magnesium titanium nitride MgTiN2 (Pnma, No. 62) | rSCAN (remark: doubtful: it includes the strain energy of another functional's geometry) | formation energy from the elements: -1.59 eV per atom
Cs3BP2 (C2/c, No. 15), conduction electrons | r²SCAN + SOC | thermoelectric power at 300 K and a carrier density of 1e+18 cm⁻³: -523 μV/K | thermoelectric power at 300 K and a carrier density of 1e+19 cm⁻³: -327 μV/K | thermoelectric power at 300 K and a carrier density of 1e+20 cm⁻³: -152 μV/K | thermoelectric power at 300 K and a carrier density of 1e+21 cm⁻³: -47 μV/K
HfTiO4 (P-1), neutral O vacancy | DFT-r2SCAN | change in total cell magnetization due to one vacancy: 0.00 Bohr magnetons
tin tantalum oxide SnTa2O6 (C2/m, No. 12), conduction electrons | r²SCAN + SOC | thermoelectric power at 300 K and a carrier density of 1e+18 cm⁻³: -585 μV/K | thermoelectric power at 300 K and a carrier density of 1e+19 cm⁻³: -389 μV/K | thermoelectric power at 300 K and a carrier density of 1e+20 cm⁻³: -205 μV/K | thermoelectric power at 300 K and a carrier density of 1e+21 cm⁻³: -66 μV/K
CaLaCrMoO6 (Pc, No. 7) | r²SCAN+U | electric field gradient V_zz at Ca: -2.00 ×10²¹ V/m² | η_Q(Ca): 0.42 | size of the Ca NMR quadrupolar coupling C_Q: 1.97 MHz | highest pure quadrupole resonance frequency of calcium: 0.415 MHz | electric field gradient V_zz at La: -10.0 ×10²¹ V/m² | η_Q(La): 0.74
Nb-Mo compound Nb5Mo3 (P4/mmm, No. 123), +2% biaxial strain in the (100) plane | HISS | V/N: 17.2 Å^3/atom
monoclinic Pd5B2(100)/tetragonal AgInSe2(101) interface | r²SCAN+rVV10 | shortest interatomic distance across the interface: 2.49 Å | interface dipole potential step ΔV: -0.88 eV
Sc2GaN (R-3m) | DFT-r2SCAN | imaginary dielectric function ε_2 (interband only) at 3 eV: 9.6 | imaginary dielectric function ε_2 (interband only) at 5 eV: 8.0
MnGaSe3 (Cmc21), at 600 K | r²SCAN+rVV10 | cutoff frequency for 50% of the phonon heat transport in 100 nm grains: 54 cm-1 | cutoff frequency for 90% of the phonon heat transport in 100 nm grains: 101 cm-1
Sr4CaFe2O6S2 (P-4m2, No. 115) | DFT-r2SCAN | net magnetic moment μ: 0.00 μB/atom
gamma-Nb4N3, sodium incorporated on the niobium sublattice (5-fold site), 1 in 20 | DFT-HSE06 | average DOS within approximately ±0.4 eV of the Fermi level: 0.328 states/eV per atom
Sc-Zr-Ru-Al compound ScZr2Ru4Al (R-3m, No. 166) | DFT-r2SCAN | reflectivity at 450 nm: 47 % | reflectivity at 550 nm: 48 % | reflectivity at 633 nm: 43 % | reflectivity at 650 nm: 43 %